Calculated properties

With r2SCAN meta-GGA, we obtain for Hf2 Ir1 O8 Ta1 [Cmm2] a volume of the unit cell of 286.6 Å³ and a number of formula units Z of 2.
Calculations on Se2 Zr1 [P-3m1] with SevenNet-l3i5+D3(BJ) (machine-learned potential) yield a volume of the unit cell of 74.21 Å³ and a number of formula units Z of 1.
Calculations on Au1 Cd1 Cu1 Ge1 S3 Te1 [P1] with HSE06 hybrid DFT yield a volume of the unit cell (Z = 1) of 187.0 Å³.
With DFT (PBE), we obtain for Al2 Ba1 Ga2 [Imm2] a volume of the unit cell of 235.6 Å³ and a number of formula units Z of 2.
Calculations on Al1 B1 P2 [P3m1] with DFT (PBE) yield a volume of the unit cell (Z = 1) of 64.56 Å³.
Calculations on Cu1 Si2 Zr1 [P4/nmm] with r2SCAN meta-GGA yield a volume of the unit cell (Z = 2) of 123.8 Å³ and a volume per atom of 15.47 Å³.
With BEEF-vdW, we obtain for tetragonal WSi2 [I4/mmm] a volume of the unit cell (6 atoms) of 81.60 Å³ and a volume per atom of 13.60 Å³.
Calculations on LaIr3GeSi [P-6m2] with PET-OMat-S (machine-learned potential) yield a volume of the unit cell of 105.3 Å³, a number of atoms in the cell of 6 and a volume per atom of 17.55 Å³.
Calculations on Br2 I1 K7 O2 [I4/mmm] with r²SCAN+rVV10 yield a volume of the unit cell (Z = 2) of 717.4 Å³.
With HSE06 hybrid DFT, we obtain for Hf1 Mo1 Ti1 Zn1 [F-43m] a volume of the unit cell (16 atoms) of 270.2 Å³.
Calculations on Cs1 Rb1 Se1 [P4/mmm] with r²SCAN+rVV10 yield a volume of the unit cell (Z = 4) of 544.1 Å³.
Calculations on Nb1 P1 Sr2 Te6 [P-3m1] with DFT (PBEsol) yield a volume of the unit cell of 295.9 Å³, a number of atoms in the cell of 10 and a volume per atom of 29.59 Å³.